Calculated properties

- tetragonal ZrCuSn$_2$ (P4/nmm, #129): DFT-r2SCAN magnetization M 0.00 μB per atom
- orthorhombic CaLa$_2$NpN$_4$ (Fmm2, #42): DFT-r2SCAN magnetization M 0.38 μB per atom
- orthorhombic Sc$_2$AlN$_3$ (Imm2, #44): DFT-r2SCAN magnetization M 0.00 μB per atom
- trigonal Hf$_2$Zr$_2$C$_3$Bi$_2$ (P$\bar{3}$m1, #164): DFT-PBEsol magnetization M 0.00 μB per atom
- orthorhombic Cr$_5$Ir (Cmmm, #65): DFT-r2SCAN magnetization M 0.51 μB per atom
- monoclinic Tl$_3$Bi$_2$NpSe$_6$ (C2/m, #12): r2SCAN+rVV10 magnetization M 0.00 μB per atom
- orthorhombic MnInNO (Pmc2$_1$, #26): DFT-PBEsol (remark: not the ground state) magnetization M 1.20 μB per atom
- CuZnSi4O10 (P4/ncc): DFT-r2SCAN magnetization M 0.00 μB per atom
- V2Ni2In (P4/mbm): DFT-r2SCAN magnetization M 0.00 μB per atom
- tetragonal NaPrO$_2$ (I4$_1$/amd, #141): DFT-r2SCAN (remark: 4f moments left out) magnetization M 0.00 μB per atom
- monoclinic FrDy$_2$AlO$_5$ (P2, #3): DFT-r2SCAN (remark: 4f moments left out) magnetization M 0.00 μB per atom
- tetragonal Ti$_6$IrCo (I4/mmm, #139), applied [110]–[001] shear of +6.75%: DFT-PBEsol magnetization M 0.07 μB per atom
- orthorhombic Cu$_4$SnO$_4$ (Immm, #71): r2SCAN+rVV10 magnetization M 0.00 μB per atom
- orthorhombic TiTaVIr (Pmmm, #47): DFT-r2SCAN magnetization M 0.00 μB per atom
- hexagonal neptunium diboride (P6/mmm, #191): DFT-r2SCAN magnetization M 0.96 μB per atom [experimental value: saturation moment per atom = 0.1 μB (AlB2 type, approximate, magnetization)]
- tetragonal Pd$_2$CoIn (P4/mmm, #123): r2SCAN+rVV10 magnetization M 0.49 μB per atom
- cubic MnZn$_{12}$ (Im$\bar{3}$, #204), cell parameters taken from MnAl$_{12}$: DFT-HSE06 magnetization M 0.30 μB per atom
- orthorhombic ThAu (Cmcm, #63): DFT-r2SCAN magnetization M 0.23 μB per atom
- tetragonal Zr$_2$VSi$_2$ (P4/mbm, #127): DFT-r2SCAN magnetization M 0.00 μB per atom
- Sr5Al2Bi (I4/mcm): DFT-r2SCAN magnetization M 0.28 μB per atom
- Mg2ZrAu (P42/mmc): DFT-r2SCAN (remark: the magnetic order is undecided) magnetization M 0.03 μB per atom
- Pt3ScO6 (Cmmm): DFT-r2SCAN magnetization M 0.00 μB per atom
- tetragonal CaFeAsF (P4/nmm, #129): DFT-r2SCAN magnetization M 0.00 μB per atom
- tetragonal V$_3$RuIr$_2$ (P4/mmm, #123): DFT-r2SCAN magnetization M 0.00 μB per atom
- tetragonal V$_4$Mn$_3$Rh (P4/mmm, #123): DFT-r2SCAN magnetization M 0.04 μB per atom
- hexagonal TaReB$_4$ (P$\bar{6}$m2, #187): DFT-r2SCAN magnetization M 0.00 μB per atom
- Li6CdPb (R-3m): r2SCAN+rVV10 magnetization M 0.00 μB per atom
- tetragonal sodium iron arsenide (P4/nmm, #129): DFT-r2SCAN magnetization M 0.00 μB per atom
- rhombohedral Sc$_4$CoNi$_2$Rh (R$\bar{3}$m, #166): DFT-r2SCAN magnetization M 0.21 μB per atom
- tetragonal MnGaNbO$_6$ (P4$_2$nm, #102): r2SCAN+U magnetization M 0.00 μB per atom
- rhombohedral Rb$_2$Ni(CO$_3$)$_2$ (R$\bar{3}$m, #166): r2SCAN+U magnetization M 0.00 μB per atom
- Sr2RuFeO6 (C2/m), -0.5% uniaxial strain along [100]: DFT-r2SCAN magnetization M 0.80 μB per atom